First-principles data

With r²SCAN, we obtain for ThPaCN in P4/mmm a volume of 17 Å³ per atom.